MACE-MPA-0 (machine-learned potential) predicts that Y3GeS2 (C2/c) has a unit-cell volume of 545.7 Å³ and a number of formula units Z of 4.